{"formula": "ScIr/GaAs(001) interface", "xc": "r2SCAN with HSE06 band edges", "remark": "this method failed its lab check", "φBn [eV]": 0.49, "φBp [eV]": 0.74}
{"formula": "IrNiMg4", "sg": "P4/mmm", "xc": "r²SCAN", "electronic DOS at the Fermi energy [per eV per atom]": 0.36}
{"formula": "TaRuSb", "sg": "F-43m", "case": "N on Sb's site, in the growth that favours it most", "xc": "r2SCAN with HSE06 band edges", "remark": "further charges may be stable", "defect formation enthalpy with the Fermi energy at midgap [eV]": 6.56}
{"formula": "HgCdSr4As4", "sg": "Cm", "case": "-0.5% biaxial strain in the (001) plane", "xc": "r²SCAN", "V/N [Å^3/atom]": 28.8}
{"formula": "Au2Ca", "sg": "P63/mmc", "xc": "r²SCAN", "plasma energy ħω_p [eV]": 5.35, "Fermi-surface rms average of vF [×10⁵ m/s]": 9.03, "λ × ρ0 [×10⁻¹⁶ Ω m²]": 16.1, "ωp,min [eV]": 4.62, "ħω_p (max) [eV]": 5.68, "ρλ product along the best axis [×10⁻¹⁶ Ω m²]": 14.7}
{"formula": "amorphous Se0.76Sb0.24", "xc": "r2SCAN+rVV10", "remark": "a learned potential made the glass", "mass density ρm [g cm⁻³]": 4.84}
{"formula": "Cu2CaSiS4", "sg": "I-42m", "case": "-0.8% uniaxial strain along [100]", "xc": "r²SCAN", "εs": 9.7}
{"formula": "Cu6PdGe2", "sg": "Immm", "xc": "r²SCAN", "hyperbolic window width [eV]": 0.00, "average interband dielectric loss factor ε″ over the 800–2500 nm band": 49}
{"formula": "NbS8P2", "sg": "Cmce", "xc": "r2SCAN+rVV10", "∂Eg/∂p [meV/GPa]": -29.3, "calculated derivative of the band gap with respect to ln V [eV]": 0.30, "calculated volume deformation potential of the minimum direct band gap [eV]": 0.25, "modulus of hydrostatic compression [GPa]": 10.2}
{"formula": "Sr2NiP2", "sg": "C2/m", "xc": "HSE06", "calculated band gap Eg [eV]": 0.00}
{"formula": "HgLiFrPo2", "sg": "Cmme", "xc": "r2SCAN+rVV10", "EFG Vzz (Po) [×10²¹ V/m²]": 116, "Po-site field-gradient asymmetry parameter": 0.04}
{"formula": "Pb2InI5", "sg": "I4/mcm", "xc": "r2SCAN shifted to the HSE06 gap + spin-orbit coupling", "calculated offset of the absorption onset above the band gap [eV]": 0.23, "threshold energy for direct absorption of 10 per micrometer [eV]": 2.46, "direct-transition absorption coefficient α(589 nm) [per μm]": 0.053, "ideal solar cell efficiency η (thickness L = 0.5 μm, direct absorption) [%]": 16.4}